First-principles data

| Crystal | Symmetry | Functional | Remark | Result |
|---|---|---|---|---|
| Sr$_{2}$FePtSn$_{6}$ | Amm2, #38 | SevenNet-0 (machine-learned potential) | - | volume of the unit cell (20 atoms) 523.8 Å³ |
| SiSe$_{2}$ (silicon(IV) selenide) | I4/mcm, #140 | r2SCAN+D3(BJ) | - | volume of the unit cell 361.0 Å³; number of formula units Z 4 |
| BaCaMgTe2Se | Cmcm | DFT-r2SCAN | - | volume of the unit cell (24 atoms) 770.2 Å³ |
| Bi$_{2}$O$_{3}$ (bismuth sesquioxide) | R3m, #160 | DFT (LDA) | - | volume of the unit cell (hexagonal axes, Z = 3) 265.5 Å³ |
| β-moly disilicide | P6$_{2}$22, #180 | MACE-MPA-0 (machine-learned potential) | - | volume of the unit cell (9 atoms) 121.2 Å³; volume per atom 13.47 Å³ |
| SrCaCu2As2 | P-3m1 | DFT-r2SCAN | - | volume of the unit cell 126.5 Å³; number of formula units Z 1; volume per atom 21.08 Å³ |
| B$_{4}$NP$_{2}$As | Pmm2, #25 | SevenNet-l3i5+D3(BJ) (machine-learned potential) | - | volume of the unit cell 120.0 Å³; number of formula units Z 1; volume per atom 15.00 Å³ |
| α-GeTe | R3m | DFT (LDA) | - | volume of the unit cell (hexagonal axes, Z = 3) 151.4 Å³ |
| SrBiCuS$_{3}$ | Cmcm, #63 | BLYP | - | volume of the unit cell 600.6 Å³; number of atoms in the cell 24 |
| Bi2HgPuO8 | Cmmm | DFT-r2SCAN | - | volume of the unit cell 364.1 Å³; number of formula units Z 2 |
| AgTaSe$_{2}$ | P6$_{3}$/mmc, #194 | r2SCAN+rVV10 | - | volume of the unit cell 169.4 Å³; number of formula units Z 2 |
| rutile NbO2 | P42/mnm | DFT-r2SCAN | - | volume of the unit cell 70.62 Å³; number of formula units Z 2 |
| 1T-cobalt diselenide | - | rVV10 | - | volume of the unit cell (Z = 1) 56.29 Å³ |
| ScBP$_{2}$ | P3m1, #156 | MACE-MPA-0 (machine-learned potential) | doubtful: it relaxed to a cell whose proportions differ from the given one's by over 8% | volume of the unit cell (4 atoms) 64.32 Å³ |
| Cd$_{4}$SnS$_{5}$ | I4/mmm, #139 | HISS | - | volume of the unit cell 417.7 Å³; number of atoms in the cell 20 |
| PtSnSe | Pca21 | rev-vdW-DF2 | - | volume of the unit cell (Z = 4) 261.2 Å³ |